DFT results

Formula; Symmetry; Theory; Result
GaPdO2; R-3m, no. 166; r²SCAN; "closest Ga–O contact distance 1.97 Å; closest Pd–O contact distance 2.02 Å"
Pd6GeBi; P4/mmm, no. 123; r²SCAN; "closest Pd–Ge contact distance 2.72 Å; minimum Pd–Pd interatomic distance 2.72 Å; closest Pd–Bi contact distance 2.85 Å"
Y4AgTeSe2; P2/m; r²SCAN+rVV10; "closest Y–Se contact distance 2.85 Å; closest Ag–Y contact distance 2.95 Å; closest Y–Te contact distance 3.03 Å"
C16H15BrN2O2; P21, no. 4; r²SCAN+rVV10; "closest H–O contact distance 1.01 Å; closest C–H contact distance 1.08 Å; closest C–N contact distance 1.29 Å; closest C–O contact distance 1.33 Å; minimum C–C interatomic distance 1.38 Å; closest O–N contact distance 1.39 Å"
CuC4ONH7Cl; C2/m, no. 12; r²SCAN+rVV10; "closest H–C contact distance 1.09 Å; closest C–O contact distance 1.14 Å; closest N–C contact distance 1.47 Å; closest Cu–C contact distance 1.78 Å; closest Cu–Cl contact distance 2.36 Å"
GdOs3O9; P21/m; r²SCAN; "closest Os–O contact distance 1.84 Å; closest Gd–O contact distance 2.33 Å"
Rb3PrAc2Se6; C2/m; r²SCAN+rVV10; "closest Pr–Se contact distance 3.01 Å; closest Ac–Se contact distance 3.10 Å; closest Rb–Se contact distance 3.44 Å"
V2MoAl; Ama2; r²SCAN; "closest V–Mo contact distance 2.39 Å; minimum V–V interatomic distance 2.42 Å; closest V–Al contact distance 2.69 Å"
CuPt2Sc; P4/mmm, no. 123; r²SCAN; "closest Pt–Cu contact distance 2.74 Å; closest Sc–Pt contact distance 2.74 Å"
LaMnO3; Pnma; r²SCAN+U; "closest Mn–O contact distance 1.99 Å; closest La–O contact distance 2.42 Å"
V4GaC2; Cmcm; r²SCAN; "closest V–C contact distance 2.00 Å; closest V–Ga contact distance 2.48 Å"
Ru3Ba6O12Cl2; P-3m1, no. 164; r²SCAN; "closest Ru–O contact distance 1.87 Å; closest Ba–O contact distance 2.54 Å; closest Ba–Cl contact distance 3.14 Å"